Simulation summary

Task: estimate the phonons at Γ and the response to a field (r2SCAN+rVV10) result for BiSbTe2Se2 (Cm, No. 8) (temperature: 600, bands: hse06, carriers: electrons, doping: 19).
Answer: static permittivity, as AMSET was given it 95.7 and polar phonon's effective energy 15 meV

Task: estimate the phonons at Γ and the response to a field (r2SCAN+rVV10) result for Sr2GeI2 (P21/m) (temperature: 600, bands: hse06, carriers: electrons, doping: 19).
Answer: static permittivity, as AMSET was given it 10.3 and polar phonon's effective energy 17 meV

Q: What does phonons at Γ and the response to a field (r2SCAN+rVV10) give for InGeSe (R-3m)?
A: The static permittivity, as AMSET was given it is 11.5 and the polar phonon's effective energy is 24 meV.

Task: estimate the phonons at Γ and the response to a field (r2SCAN) result for AlGa3N4 (Pm, No. 6).
Answer: static permittivity, as AMSET was given it 9.4 and polar phonon's effective energy 95 meV

Task: estimate the phonons at Γ and the response to a field (r2SCAN+rVV10) result for ZnCd4Te5 (R3m, No. 160).
Answer: static permittivity, as AMSET was given it 10.6 and polar phonon's effective energy 21 meV

Task: estimate the phonons at Γ and the response to a field (r2SCAN) result for HfZnN2 (P3m1, No. 156).
Answer: static permittivity, as AMSET was given it 33.9 and polar phonon's effective energy 76 meV

Task: estimate the phonons at Γ and the response to a field (r2SCAN) result for Sn4AlGaRb2 (P2_1, No. 4).
Answer: static permittivity, as AMSET was given it 21.8 and polar phonon's effective energy 6 meV